With DFT-r2SCAN, we obtain for Mg3TeO6 in Ia-3, cubic an atomic volume of 10.9 Å³/atom.
Calculations on KCuPaTe3 in Cmcm, orthorhombic with r²SCAN+rVV10 yield an atomic volume of 31.9 Å³/atom.